strontium magnesium molybdate (space group I4/m), v$_{Sr}$, growth conditions most conducive to defect formation by r²SCAN with HSE06 band edges -> E$_f$(q = +2, E$_F$ = E$_{VBM}$) 2.32 eV, E$_f$(q = +1, E$_F$ = E$_{VBM}$) 3.18 eV, E$_f$(q = -1, E$_F$ = E$_{VBM}$) 5.00 eV, E$_f$(q = -2, E$_F$ = E$_{VBM}$) 6.06 eV
β-gallia (space group C2/m), (v$_{Ga}$–In$_{Ga}$) defect complex by r2SCAN (remark: In_Ga–v_Ga can rearrange into a lower defect) -> trap level E$_t$ − E$_v$ (0/-1) 0.45 eV, trap level E$_t$ − E$_v$ (-1/-2) 1.28 eV